First-principles data

r²SCAN run on Ag6AmF12 [P-1] finished: electrons per atom (filled shells, F 2p) = 5.6, band centre from the valence band top (filled shells, F 2p) = -4.12 eV
r²SCAN run on Zr3GeSi [Cmmm], (1 3 1) slab (remark: on (131), with the saddle 1.14 eV below the gas) finished: barrier to splitting gaseous H2O in r2SCAN = 0.00 eV
r2SCAN+rVV10 run on amorphous (TeO2)0.8(Li2O)0.2 (remark: a learned potential made the glass) finished: density = 4.95 g/cm³
r²SCAN run on Pd4Ge3Si [Pm] finished: mean Bader basin volume (Pd) = 17.0 Å³, mean Bader basin volume (Ge) = 15.1 Å³, mean Bader basin volume (Si) = 13.2 Å³
HSE06 + SOC run on ordered KTe0.5S1.5 [P21/c], n-type conduction finished: Seebeck coefficient at 900 K (doping 1e+18 per cm³) = -685 μV/K, Seebeck coefficient at 900 K (doping 1e+19 per cm³) = -486 μV/K, Seebeck coefficient at 900 K (doping 1e+20 per cm³) = -287 μV/K, Seebeck coefficient at 900 K (doping 1e+21 per cm³) = -80 μV/K
WC run on CsRb2TlCl6 [R3] finished: lowest optical phonon at the zone centre (negative if imaginary) = 37.13 cm⁻¹
r2SCAN+rVV10 run on KTcCl5 [P-1] finished: volume = 25.2 Å³ per atom
r2SCAN+rVV10 run on Sr3GeN [Pm-3m] finished: plasma frequency = 2.31 eV, rms Fermi velocity = 2.66 ×10⁵ m/s, resistivity times mean free path = 28.1 ×10⁻¹⁶ Ω m², spin polarisation of current = -19 %
r2SCAN+rVV10 run on BaGa2Te2S2 [Cccm], temperature: 300 K finished: cubic forces at classical thermal displacements percent of harmonic = 19, four phonon percent of heat carrying phonons scattering = 11, tunnelling percent of conductivity = 6
r2SCAN+rVV10 run on Na2UO4 [P2/m] finished: shear modulus = 30.3 GPa, Young's modulus = 74.6 GPa
r²SCAN run on cadmium pyrotantalate (Cd2Ta2O7) [C2/m] finished: depth of the self-trapped hole's level = 1.00 eV, hole self-trapping energy = 0.333 eV
GGA-PBEsol run on Ti2CrN [R-3m] (remark: without LO-TO splitting) finished: top optical phonon = 591 cm⁻¹
r²SCAN run on Sc3FeGa3Sn2 [P-62m] finished: elastic constant (C11) = 129 GPa, elastic constant (C12) = 55.8 GPa, elastic constant (C13) = 47.4 GPa, elastic constant (C33) = 165 GPa, elastic constant (C44) = 63.7 GPa
r²SCAN run on La2Cu2O2SeS [P4mm] finished: rms displacement along one axis at 0 K (La) = 0.033 Å, rms displacement along one axis at 0 K (Cu) = 0.059 Å, rms displacement along one axis at 0 K (O) = 0.056 Å, rms displacement along one axis at 0 K (Se) = 0.043 Å, rms displacement along one axis at 0 K (S) = 0.054 Å
r²SCAN run on ZrTiNi [Pnma] finished: elastic constant (C44) = 55.1 GPa, elastic constant (C55) = 30.8 GPa, elastic constant (C66) = 73.0 GPa
r²SCAN run on Zr3Se [Pnma] finished: resistivity times mean free path along worst axis = 29.7 ×10⁻¹⁶ Ω m²
r2SCAN+U run on Sr2FeSbO6 [P-1] finished: electrons per atom (filled shells, Fe 3d) = 5.6, band centre from the valence band top (filled shells, Fe 3d) = -5.75 eV, electrons per atom (filled shells, Sb 5s) = 0.6, band centre from the valence band top (filled shells, Sb 5s) = -8.28 eV, electrons per atom (filled shells, Sb 5p) = 1.0, band centre from the valence band top (filled shells, Sb 5p) = -4.79 eV
r²SCAN run on Ag2SrGeCl6 [R3] finished: lattice constant a = 7.015 Å, lattice constant c = 18.70 Å, density = 3.680 g/cm³, mean distance to the nearest neighbour = 2.644 Å
r2SCAN+rVV10 and r2SCAN run on BiCdSe2I [C2/m] finished: mean longitudinal polar phonon = 16 meV
r2SCAN+rVV10 run on K3Tb2DySe6 [C2/m] finished: energy of formation = -2.06 eV per atom
r²SCAN run on LiSr2Fe2N3 [C2/c] finished: mean electron mass = 1.60 electron masses
HSE run on Sr2MnTeO6 [I4/m] finished: calculated least direct gap = 2.48 eV, calculated band gap with spin-orbit coupling = 2.49 eV
r²SCAN run on Sm2(CN2)3 [C2/m], (1 1 0) slab, terminated by CN2 over Sm finished: outer atoms move out from slab middle (C) = -0.12 Å
r2SCAN+rVV10 run on InP2S6 [R3], temperature: 600 K finished: cubic forces at classical thermal displacements percent of harmonic = 27, four phonon percent of heat carrying phonons scattering = 12, tunnelling percent of conductivity = 12
r²SCAN run on ordered AlSb0.5P0.5 [I-42d] finished: volume = 24.6 Å³ per atom
r2SCAN+rVV10 run on amorphous As42Ge13Se45 (remark: a learned potential made the glass; this method failed its lab check; its conductivities tend to be low) finished: Allen-Feldman thermal conductivity (100 K) = 0.137 W/(m K), Allen-Feldman thermal conductivity (150 K) = 0.146 W/(m K), Allen-Feldman thermal conductivity (200 K) = 0.150 W/(m K), Allen-Feldman thermal conductivity (250 K) = 0.152 W/(m K), Allen-Feldman thermal conductivity (400 K) = 0.154 W/(m K), Allen-Feldman thermal conductivity (500 K) = 0.155 W/(m K)
r2SCAN and r2SCAN+rVV10 run on Y3In3HfSe8 [R-3m] finished: electronic permittivity = 8.37, ionic permittivity = 17.2, refractive index = 2.89, birefringence = 0.255, reflectance below the gap = 0.236, electronic polarisability = 73.2 Å³ per formula unit
r²SCAN run on SrAgIrF6 [P-31c] finished: energy above hull = 76 meV/atom, cohesive energy = 4.22 eV/atom, density = 6.57 g/cm³, formation energy with spin-orbit coupling = -2.339 eV/atom
GGA-PBEsol run on La2Pt3ZnSn4 [P-4m2], +3% (001) biaxial strain finished: volume = 22.7 Å³ per atom
r²SCAN run on Ni2ZrGe2 [I4/mmm], (1 0 0) slab, 3.8 Å thin film finished: mean distance to the nearest neighbour = 2.364 Å, distance between the film's outermost nuclei = 2.619 Å, shortest distance between two atoms = 2.278 Å
r2SCAN+rVV10 run on stannic sulfide (SnS2) [R-3m], temperature: 300 K finished: frequency below which heat is carried in 100 nm grains (50%) = 77 cm-1, frequency below which heat is carried in 100 nm grains (90%) = 161 cm-1
r2SCAN+rVV10 run on KBa4Bi3O [I4/mcm] finished: isochoric specific heat at 298 K = 0.177 J/(g K)